Simulation summary

At the hybrid DFT (HSE06) level, N on Se's site in Zn3Te2Se (Cc) shows an acceptor ionization energy (−/0) of 0.06 eV and a (−/0) CTL below the CBM of 2.17 eV.
At the r2SCAN with HSE06 band edges level, interstitial Al in Ca3AlN3 (P21/c) (in the growth that favours it most) shows a defect formation energy at the valence band maximum (q = +3) of -1.74 eV.
At the strained cells' stresses (r2SCAN+rVV10) level, CaPbSe₂ (P4/mmm) shows a longitudinal elastic modulus (AMSET input) of 95 GPa.
According to DFT (PBEsol), BaPd₂O₃ (Cmmm) has a crystal density of 6.984 g/cm3, an average nearest-neighbor distance of 2.132 Å, a lattice parameter a of 4.015 Å, a cell length b of 12.47 Å, a c of 3.781 Å and a mean Pd-site bond distance (CN = 4) of 2.014 Å.
At the DFT (r2SCAN) level, ordered BeSiAs₁.₅P₀.₅ (C2) (at T = 600 K) shows a lattice component of thermal conductivity (κl) of 37 W/m-K, a lattice thermal conductivity without isotope scattering of 37 W/m-K, a lattice thermal conductivity including grain-boundary scattering (100 nm grains) of 13 W/m-K, a lattice thermal diffusivity of 17 mm²/s, a volumetric specific heat at constant volume of 2.13 MJ/(m³ K) and a heat-capacity-weighted anharmonic linewidth (% of frequency) of 0.76.
According to DFT (r2SCAN), La₃Ta₂As₂N₄ (I4/mmm) has a Vzz at the Ta nucleus of 52.6 ×10²¹ V/m², an asymmetry parameter η of the Ta EFG tensor of 0.00, a magnitude of e²qQ/h at the Ta site of 4032 MHz, a highest Ta NQR frequency of 864 MHz, a Vzz at the As nucleus of 2.84 ×10²¹ V/m² and an asymmetry parameter η of the As EFG tensor of 0.00.
According to HSE06 + SOC, holes in SrCaMgSbP (Cmc21) has a S at carrier concentration 1e+18 cm⁻³ and T = 900 K of 648 μV K⁻¹, a S at carrier concentration 1e+19 cm⁻³ and T = 900 K of 451 μV K⁻¹, a S at carrier concentration 1e+20 cm⁻³ and T = 900 K of 259 μV K⁻¹ and a S at carrier concentration 1e+21 cm⁻³ and T = 900 K of 104 μV K⁻¹.
According to r2SCAN+rVV10, P213 CoSi(110) on Fm-3m Cs2PbCl6(110) has a shortest interatomic distance across the interface of 2.11 Å and an interfacial dipole shift of -1.03 eV.
According to DFT (r2SCAN), Y2MnCo2 (Immm) has a magnetization M of 0.0 μB per atom.
According to r2SCAN with HSE06 band edges, F on O's site in BiO2 (C2/c) (site 8f at 0.18 0.44 0.66, in equilibrium with the phases into which the crystal would decompose) (remark: further charges may be stable) has a defect formation energy at the valence band maximum (q = +1) of -1.16 eV and a defect formation energy at the valence band maximum (q = -1) of 3.04 eV.
According to DFT (r2SCAN), K2Pd2PaS4 (C2/m) has a density of states at the Fermi level with spin-orbit coupling of 0.18 per eV per atom.
According to mTASK, Co₃InN (Pm3̄m) has a magnetization M of 0.7 μB per atom.
According to DFT (r2SCAN), Cs₂RhCl₂F₄ (I4/mmm) has a magnetic moment at the Rh site of 0.60 μB and a magnetic moment at the F site of 0.06 μB.
According to HSE06+D3, C4H12Br6O4Ta2 (P-1) (-4.5% biaxial strain in the (001) plane, other dimensions held) has a computed band-gap energy of 3.6 eV.
According to DFT (r2SCAN), Y₂MgAg₅ (I4/mmm) has a Vzz at the Y nucleus of -1.75 ×10²¹ V/m², an asymmetry parameter η of the Y EFG tensor of 0.00, a Vzz at the Mg nucleus of -0.38 ×10²¹ V/m², an asymmetry parameter η of the Mg EFG tensor of 0.00, a magnitude of e²qQ/h at the Mg site of 1.83 MHz and a highest Mg NQR frequency of 0.550 MHz.
According to r2SCAN+D3(BJ), C10H8I2N2Pt (C2/c) (remark: doubtful) has an average electron effective mass of 2.87 m_0.
At the DFT (r2SCAN) level, AgZnGa₆ (C2/m) shows a Vzz at the Ag nucleus of 6.51 ×10²¹ V/m², an asymmetry parameter η of the Ag EFG tensor of 0.12, a Vzz at the Zn nucleus of -3.05 ×10²¹ V/m², an asymmetry parameter η of the Zn EFG tensor of 0.76, a magnitude of e²qQ/h at the Zn site of 8.99 MHz and a highest Zn NQR frequency of 2.48 MHz.
At the DFT (r2SCAN) level, Rh2TaSn (I4/mmm) shows a volume scaling exponent of the magnetic moment of 7.77 and a bulk modulus B of 220 GPa.
According to hybrid DFT (HSE06), Cs₂PdI₂Cl₄ (I4/mmm) has a computed band-gap energy of 1.5 eV.
At the DFT (r2SCAN) level, NiCo₂Ge₂ (P4/mbm) (pressurized to 20 GPa) shows a volume change of -8.031 %.
When unstrained Cu2ZnGeS4 (stannite, I-42m) is measured, the band gap is 2.25 eV (300 K, direct). At the M05-2X level, stannite Cu2ZnGeS4 (I-42m) (-1.5% biaxial strain in the (001) plane) shows a computed band-gap energy of 4.6 eV.
At the hybrid DFT (HSE06) level, Fe interstitial migration in zinc-blende BAs (F4̄3m) (q = 0, unpaired electrons: 2) shows a three-dimensional migration energy of 2.06 eV.
According to DFT (r2SCAN), Co₄Ni₃Ga (I4/mmm) ((001) plane strained biaxially by +1%) has a magnetization M of 1.1 μB per atom.
According to DFT (r2SCAN), 3R-CuInO₂ has an average electron effective mass of 0.51 m_0.
According to r2SCAN+U, Cr₂Ge₂O₇ (C2/m) has a pressure coefficient of the band gap dE_g/dP of 9.4 meV/GPa, a computed band gap volume deformation potential of -1.63 eV, a computed volume deformation potential of the minimum direct band gap of -1.79 eV, a volume scaling exponent of the magnetic moment of 0.19 and a bulk modulus B of 174 GPa.
At the DFT (r2SCAN) level, Sr₂SmCu₂TaO₈ (P4/mmm) shows a conduction-band density-of-states effective mass of 1.7 m_0, a Nc at 300 K of 5.4e+19 per cm³, a splitting between the lowest CB and the next like-spin CB of 0.00 eV, a mh* of 0.72 m_0, a DOS effective mass m*_DOS (holes) of 3.9 m_0 and an effective density of states at the valence band edge at 300 K of 1.9e+20 per cm³.
According to DFT (r2SCAN), ErZn₁₂ (I4/mmm) (remark: metallic, and in good metals electrons carry most of the heat) has a κel at 300 K from the Wiedemann–Franz relation of 73 W/m-K, a bulk modulus divided by modulus of rigidity of 1.58, a speed of longitudinal sound waves of 4.68 km/s, a transverse speed of sound of 2.74 km/s, a mean sound velocity vm of 3.04 km/s, a TD of 367 K and a κ_min of 0.93 W/m-K.
At the DFT (r2SCAN) level, a Zr_Nb center in a-Nb₂O₅ (site-averaged, EF at the VBM, referenced to ω-Zr and bcc Nb) (remark: the same calculation in HSE06 failed its lab check; a learned potential made the glass) shows a ΔEf (charge state 0) of 0.25 eV, a ΔEf (charge state -1) of 0.71 eV and a ΔEf (charge state -2) of 3.86 eV.
At the DFT (PBEsol) level, MgMoN₂ (P6₃/mmc) ((0001) plane strained biaxially by +3%) shows a strain perpendicular to the (0001) plane of -0.955 %.
According to r2SCAN+D3, rock-salt TiN (Fm-3m) (remark: the same as without the splitting, since it is a metal in r²SCAN+D3) has a maximum phonon frequency at Γ with the non-analytical term correction of 537 cm^-1.
At the DFT (r2SCAN) level, Ir₂Pt (Immm) shows an unscreened free-electron (Drude) plasma energy of 8.07 eV, a smallest principal Drude plasma energy ħω_p of 7.72 eV, a negative of the ratio of the real to the imaginary part of the permittivity at 633 nm of 0.70, a solar absorptance at zero transmittance of 20 %, a T_lum (film thickness 10 nm) of 10 % and a hyperbolic spectral bandwidth Δ(ħω) of 0.00 eV.
According to DFT (r2SCAN), the (10-10) surface of Cu3Sn (P63/mmc) (remark: on (10−10), next to Cu) has a r²SCAN barrier height Eb for dissociative chemisorption of gaseous H₂ of 0.573 eV, a final-state energy for H₂ dissociation onto adjacent sites (r2SCAN) of 0.19 eV and a r2SCAN TS energy for H₂ dissociation relative to the gas-phase molecule and clean surface of 0.57 eV.